Calculated properties

compound; space group; functional; E_form [eV atom⁻¹]; lab value
orthorhombic La1 Mn2 P4 Ru2 Y1; C222; MS0; -0.85; -
CaSi2; P4332; r2SCAN meta-GGA; -0.38; CaSi2 (C12, R-3m): formation enthalpy -151 kJ/mol (298 K)
hexagonal Au1 N1 Ti3; P6_3/mmc; MS2; -1.00; -
cubic Co1 Mg3 O4; Pm-3m; r2SCAN+U+rVV10; -2.60; -